DFT results

| Compound | Symmetry | Case | Method | gap in the paramagnetic DMFT spectral function [eV] | Largest long-lived local moment of the paramagnet along a single axis from dynamical mean-field theory [μB] | Maximum root-mean-square z component of the instantaneous local moment in DMFT [μB] |
|---|---|---|---|---|---|---|
| MgCoNi | Imma, no. 74 | double counting: fixed, bands: r2scan, kelvin: 600 | r2SCAN+DMFT at 600 K with a fixed double counting, paramagnetic | 0.0 | 0.52 | 1.45 |